Simulation summary

rock-salt barium monoxide [Fm3̄m, #225] by DFT-r2SCAN => static dielectric constant 59.3 [measured: static permittivity = 34 (rocksalt)]